When Y2Co2Ag (P4/mbm) is calculated with r2SCAN, the magnetic moment per atom is 0.38 μ_B/atom.